Calculated properties

hybrid DFT (HSE06) run on Au1 Br3 K1 (C2/m), (100) facet, film thickness 21.5 Å finished: E_vac − E_VBM = 6.14 eV
DFT (r2SCAN) run on GaAsO4·H2O (C2/c) finished: formation energy relative to the convex hull = 0.0 meV per atom, cohesive energy (E_coh) = 4.19 eV per atom, ρ = 4.16 g cm⁻³
DFT (r2SCAN) run on As4 Rb2 Zn5 (Cmcm) finished: number of electrons in occupied 4p states per As atom = 4.7, normalized first moment of the occupied As 4p projected density of states about the VBM = -2.54 eV
r2SCAN+rVV10 run on BeSnSb2 (I-42d) finished: c_V(298 K) = 0.240 kJ/(kg K)
hybrid DFT (HSE06) run on K3 Se1 Ta1 Te3 (R3m), -0.5% [0001] uniaxial strain finished: average electron effective mass = 0.98 mₑ
PBEsol+DMFT run on Ba1 Nb1 O3 (Cmmm), keeping the SrNbO3 lattice finished: long-time d-shell moment in the paramagnet (maximum over sites) = 0.181 μ_B, largest instantaneous d-electron local moment = 1.481 μ_B, quasiparticle mass enhancement 1/Z = 1.220
DFT (r2SCAN) run on Ba1 Cu1 S3 Sc1 (Cmcm), (011) facet, Cu termination above 2 S, from the bulk band edges finished: E_vac − E_VBM = 5.12 eV
r2SCAN with HSE06 band edges run on Rh on InGaAs2(110) (remark: this method failed a lab check: a barrier's change between two contacts on one III–V crystal; this method failed a lab check: a barrier's change between two nitrides or other such compounds on Si or Ge) finished: n-type barrier height = 0.00 eV, p-type barrier height = 0.52 eV
DFT (r2SCAN) run on C2 In3 Y7 (Cmmm) finished: reflectance at 450 nm = 52 %, reflectance at 550 nm = 49 %, reflectance at 633 nm = 50 %, reflectance at 650 nm = 50 %
r2SCAN+rVV10 run on germanium monoarsenide (GeAs) (R3m) finished: optical absorption per unit volume of a small spherical particle in water between 400 and 700 nm = 2.8 μm²/μm³, optical absorption per unit volume of a small spherical particle in water between 700 and 1350 nm = 0.23 μm²/μm³
DFT (r2SCAN) run on diamond (carbon), Be–C complex (Be_C–C_i) (remark: Be_C–C_i(0) has rearranged away from the named sites) finished: metastable (0/+) level relative to the valence band maximum = 2.37 eV, metastable (-/0) level relative to the valence band maximum = 3.66 eV
r2SCAN+rVV10 run on At2 Ti1 (P-3m1) finished: Ti spin moment magnitude (with SOC) = 1.65 μ_B
DFT (r2SCAN) run on Li9 N8 Zn7 (F-43m) finished: elastic shear modulus = 88 GPa, elastic modulus = 213 GPa
hybrid DFT (HSE06) run on TaNiGe2 (P4/mmm) finished: lowest zone-center optical phonon frequency (negative if imaginary) = 82.71 1/cm
DFT (r2SCAN) run on Ba1 Be1 N3 U1 (P2_1/m) finished: principal EFG component V_zz at the Ba site = -15.9 ×10²¹ V/m², EFG asymmetry (Ba) = 0.50, magnitude of C_Q(Ba) = 90.9 MHz, max. NQR freq. (Ba) = 47.3 MHz, principal EFG component V_zz at the Be site = -0.61 ×10²¹ V/m², EFG asymmetry (Be) = 0.04
r2SCAN+U run on CuCm2O4 (I4/mmm) finished: number of electrons in occupied 3d states per Cu atom = 9.3, band center ε_3d − E_F of occupied Cu states = -4.65 eV, Cm 6d orbital occupancy per atom = 1.2, centre of gravity of the filled curium 6d states with respect to the Fermi energy = -3.72 eV, Cm 5f orbital occupancy per atom = 7.1, centre of gravity of the filled curium 5f states with respect to the Fermi energy = -1.33 eV
DFT (r2SCAN) run on La2ZnGa7 (P-4m2) finished: reflectance at 450 nm = 61 %, reflectance at 550 nm = 61 %, reflectance at 633 nm = 62 %, reflectance at 650 nm = 63 %
OFR2 run on Au1 Pt3 Sb8 (R-3) finished: N(E) within ~0.4 eV of E_F = 0.307 states/eV per atom
DFT (r2SCAN) run on Ta3B4 (Immm), at 600 K finished: phonon frequency at which cumulative κ_lat reaches 50% of the total = 114 1/cm, phonon frequency at which cumulative κ_lat reaches 90% of the total = 180 1/cm
PET-OMAD-S (machine-learned potential) run on Au4 Rb4 S1 Se3 (Imm2) finished: mean atomic volume = 31.3 Å³ per atom
DFT (r2SCAN) run on F2 Fe2 O1 Se2 Sr2 (I4/mmm), absolute temperature 300 K finished: median group velocity v_g of the heat carriers in the direction of maximum thermal conductivity = 1.8 km s⁻¹, median τ_ph (heat carriers, highest-κ direction) = 4.6 ps
r2SCAN + spin-orbit coupling run on Au1 In1 S3 Sn1 (Cmcm), mobile electrons (remark: The undoped crystal's own electrons and holes change the coefficient by 10 μV/K or more up to 10¹⁸ per cm³ at 900 K, and the second set's often at heavier doping and lower temperature too. Those values hang on the gap, and on giving electrons and holes the same relaxation time. r2SCAN usually makes a gap too narrow. HSE06 gives these bands a gap of 1.26 eV) finished: Seebeck coefficient at room temperature and a carrier concentration of 1e+18 cm⁻³ = -534 μV/K, Seebeck coefficient at room temperature and a carrier concentration of 1e+19 cm⁻³ = -338 μV/K, Seebeck coefficient at room temperature and a carrier concentration of 1e+20 cm⁻³ = -156 μV/K, Seebeck coefficient at room temperature and a carrier concentration of 1e+21 cm⁻³ = -40 μV/K
HSE06 + spin-orbit coupling run on In0.5625Al0.4375As/In0.6875Al0.1875Ga0.125As0.125P0.875 on In0.5625Al0.4375As(001) finished: band offset CBM(In0.6875Al0.1875Ga0.125As0.125P0.875) − CBM(In0.5625Al0.4375As) = 0.058 eV, band offset VBM(In0.5625Al0.4375As) − VBM(In0.6875Al0.1875Ga0.125As0.125P0.875) = 0.148 eV, calculated band gap of In0.5625Al0.4375As = 1.286 eV, calculated band gap of In0.6875Al0.1875Ga0.125As0.125P0.875 = 1.493 eV
DFT (r2SCAN) run on Hf1 In2 (Pnma) finished: real part of the relative permittivity at 633 nm = 5.3, imaginary dielectric function ε_2(633 nm) = 24